DFT results

Crystal; Symmetry; System; Functional; Remark; Result
ZnCaSi; P6₃/mmc; neutral Si vacancy, cell size N_atoms = 54; r²SCAN; -; near-Fermi-level density of states (DOS, window half-width ≈ 0.4 eV) 0.303 states/eV per atom
Co₃Ir₃MoW; P6̄m2; neutral Co vacancy, cell size N_atoms = 24; optB88-vdW; -; "near-Fermi-level density of states (DOS, window half-width ≈ 0.4 eV) 0.805 states/eV per atom; spin polarization near the Fermi level -0.06 %; largest on-site spin moment 0.482 Bohr magnetons"
Al₂Cu₃CoHf₂; P3m1; Cu-site Cd (next to 3 Al, 3 Co, 1 Cu and 4 Hf), substituted fraction x = 1/12; HSE06; -; near-Fermi-level density of states (DOS, window half-width ≈ 0.4 eV) 0.354 states/eV per atom
FeAl; Pm-3m; W substituting for Al, 1 in 16; mBEEF; doubtful: the cells may be in different spin or electronic states, so their differences needn't come from the stated change; "near-Fermi-level density of states (DOS, window half-width ≈ 0.4 eV) 0.551 states/eV per atom; spin polarization near the Fermi level -61.65 %; net magnetic moment of the simulation cell (spin only) 9.735 Bohr magnetons; largest on-site spin moment 1.397 Bohr magnetons"